DFT results

| compound | symmetry | system | theory | remark | result | experimental value |
|---|---|---|---|---|---|---|
| Nb3IrPt2 | P4/mmm | - | r²SCAN | - | elastic shear modulus 119 GPa; E 309 GPa; Poisson's ratio σ 0.30; density ρ 14.8 g/cm3; incompressibility K 256 GPa; universal anisotropy index A^U 1.1 | - |
| Al2GeO | I-42d | - | r2SCAN + spin-orbit coupling | The undoped crystal's own electrons and holes change the coefficient by 10 μV/K or more up to 10²⁰ per cm³ at 300 K, up to 10²¹ at 600 K and up to 10²¹ at 900 K, and the second set's often at heavier doping and lower temperature too. Those values hang on the overlap, and on giving electrons and holes the same relaxation time. r2SCAN can close a real gap. HSE06 gives these bands no gap | undoped Seebeck coefficient at 300 K 11 μV/K; undoped Seebeck coefficient at 600 K 16 μV/K; undoped Seebeck coefficient at 900 K 18 μV/K | - |
| platinum diselenide (PtSe2) | R-3m | - | r2SCAN + spin-orbit coupling | The undoped crystal's own electrons and holes change the coefficient by 10 μV/K or more up to 10¹⁹ per cm³ at 300 K, up to 10²⁰ at 600 K and up to 10²⁰ at 900 K, and the second set's often at heavier doping and lower temperature too. Those values, of which some even have their sign reversed, hang on the gap, and on giving electrons and holes the same relaxation time. r2SCAN usually makes a gap too narrow. HSE06 gives these bands a gap of 0.46 eV | a-axis electrical conductivity per relaxation time σ/τ of the undoped material at 300 K 0.098 ×10¹⁸ per Ω m s; a-axis electrical conductivity per relaxation time σ/τ of the undoped material at 600 K 2.0 ×10¹⁸ per Ω m s; a-axis electrical conductivity per relaxation time σ/τ of the undoped material at 900 K 6.8 ×10¹⁸ per Ω m s; σcc/τ at zero doping and T = 300 K 0.16 ×10¹⁸ per Ω m s; σcc/τ at zero doping and T = 600 K 2.5 ×10¹⁸ per Ω m s; σcc/τ at zero doping and T = 900 K 7.4 ×10¹⁸ per Ω m s | - |
| MnCr2RuO8 | Cmmm | - | r2SCAN+U | - | density of states at the Fermi level 0.33 per eV per atom | - |
| ZnAl4 | I4/m | - | r²SCAN | - | density of states at the Fermi level 0.35 per eV per atom | - |
| La2CePt3Sn3 | Amm2 | - | r²SCAN | - | transport spin polarization -2 % | - |
| BiCuP2Se6 | R-3 | - | r2SCAN + spin-orbit coupling | The undoped crystal's own electrons and holes change the coefficient by 10 μV/K or more up to 10¹⁸ per cm³ at 900 K, and the second set's often at heavier doping and lower temperature too. Those values hang on the gap, and on giving electrons and holes the same relaxation time. r2SCAN usually makes a gap too narrow | a-axis electrical conductivity per relaxation time σ/τ of the undoped material at 900 K 0.0071 ×10¹⁸ per Ω m s; σcc/τ at zero doping and T = 900 K 0.0015 ×10¹⁸ per Ω m s | - |
| Sc2Zn16Sn | R3m | - | r²SCAN | - | average interband ε₂ between 800 and 2500 nm 47 | - |
| Fe3Pd | P4/nmm | (001) surface plane | RPBE | - | RPBE ΔE_ads(*H) -0.06 eV; RPBE ΔE_ads(*N) 1.27 eV; ΔE_H* − ΔE_N* (RPBE) -1.33 eV | - |
| Sc3TaMn8 | P1 | - | r²SCAN | - | C44 70.3 GPa; C55 68.6 GPa; C66 77.1 GPa; C14 -8.1 GPa; C15 0.6 GPa; C16 -0.9 GPa | - |
| Sc4GeCl6 | Pbam | - | r2SCAN+rVV10 | - | average Bader charge of Sc 1.69 e; average Bader charge of Ge -2.07 e; average Bader charge of Cl -0.78 e | - |
| 2H-silicon carbide | P6_3mc | biaxially strained by +1.6% in the (11-20) plane | HSE06 | - | calculated min. direct gap 5.130 eV | unstrained SiC (3C, F-43m): smallest direct gap = 6.0 eV (298 K) |
| Ga7Te10 | R32 | at 300 K | r2SCAN+rVV10 | - | lattice thermal conductivity along the a axis within a single 100 nm grain 0.50 W/(m K); intragrain lattice thermal conductivity along b for a grain size of 100 nm 0.50 W/(m K); intragrain lattice thermal conductivity along c for a grain size of 100 nm 0.95 W/(m K) | - |
| Cs2KFeCl6 | Fm-3m | - | r2SCAN+U+rVV10 | - | total magnetic moment per atom 0.0 μB per atom | - |
| K2CaUSe4 | P2/m | - | r2SCAN+rVV10 | - | effective valence band density of states (300 K) 8.9e+19 per cm³; valence-band separation Ev1 − Ev2 within the VBM spin channel 0.37 eV; magnitude of the VBM offset between spin channels 1.22 eV | - |
| C7H15NO3 | P2_1 | - | r2SCAN+rVV10 | - | enthalpy of formation -0.4 eV per atom | - |
| C4H10N2S4 | P2_1/c | applied [010]–[001] shear of +4.5% | LDA | - | calculated min. direct gap 0.585 eV | - |
| Sr3BiP | Pnma | (100) surface plane, terminated by 2 Sr, with Bi beneath, from the bulk band edges | HSE06 | - | E_vac − E_CBM 1.4 eV | - |
| La2In3Si | Pmm2 | - | r²SCAN | - | minimum indium–silicon bond distance d_min 2.59 Å; smallest indium–indium separation d_min 2.71 Å; minimum lanthanum–indium bond distance d_min 3.36 Å; minimum lanthanum–silicon bond distance d_min 3.37 Å | - |
| BaHgAsF | P4/nmm | P = 1.5 GPa | vdW-DF3-opt2 | - | calculated VBM–CBM gap 0.0 eV | - |
| GaP(111)B grown on AlP(111)A, fit 3 | - | - | r2SCAN+rVV10 with HSE06 band edges | not checked against measurements | VBM of GaP relative to AlP 0.69 eV; CBM of GaP relative to AlP 0.63 eV | the interface of AlP with GaP (zincblende): valence band offset = 0.55 eV (GaP's edge is the higher) |
| Ga5P2AsSb2 | Imm2 | - | PET-OMAD-S (machine-learned potential) | - | G_Hill 34.04 GPa; polycrystalline Young's modulus (Hill) 86.32 GPa; Voigt-Reuss-Hill Poisson ratio ν_VRH 0.268; calculated Vickers hardness (empirical relation) 5.140 GPa; polycrystalline P-wave velocity 4.589 km s⁻¹; polycrystalline transverse sound velocity 2.584 km s⁻¹ | - |
| Li5Ti2V5O12 | P1 | - | r2SCAN+U | - | total magnetic moment per atom 0.1 μB per atom | - |
| Hf2Zr2As | P-3m1 | - | r²SCAN | - | lowest q = 0 optical phonon frequency ν_opt (minus sign if imaginary) 64.96 cm⁻¹ | - |
| TiGeNbTe4 | Pm | - | r2SCAN+rVV10 | - | total magnetic moment per atom 0.0 μB per atom | - |
| Pd5Al | C2/m | - | r²SCAN | - | N(E) within ~0.2 eV of EF 0.733 states/eV per atom | - |
| Sc6As5Se | C2/m | - | r2SCAN with the coupling to phonons | - | r2SCAN Sommerfeld coefficient 5.99 mJ/(mol K²) | - |
| corundum-type Mg4Ta2O9 | P-3c1 | oxygen vacancy, defect at 6f (0.29, 0, 0.25), synthesis conditions under which it forms most readily | r2SCAN with HSE06 band edges | further charges may be stable | formation energy at the VBM for charge state +2 -5.34 eV; formation energy at the VBM for charge state +1 -2.04 eV; formation energy at the VBM for charge state 0 1.87 eV | - |
| scheelite-type zirconium orthosilicate | - | aluminum-on-zirconium substitution, under the most favorable growth conditions for the defect | r2SCAN with HSE06 band edges | further charges may be stable | defect formation energy at mid-gap 1.92 eV | - |
| Ti3ZnN | R-3m | - | PBEsol | - | V/N 13 Å³ per atom | - |
| ZrSnS2Se2 | P-3m1 | - | PET-OMat-S+D3(BJ) (machine-learned potential) | - | stiffness matrix element C44 11.27 GPa; Voigt-Reuss-Hill Poisson ratio ν_VRH 0.251 | - |
| Rb2PbBr4 | Pbam | - | r2SCAN+rVV10 | - | minimum lead–bromine bond distance d_min 2.98 Å; minimum rubidium–bromine bond distance d_min 3.36 Å | - |